Formula	Symmetry	Functional	B0 [GPa]
Nb5MoC6	Cmcm	LDA	342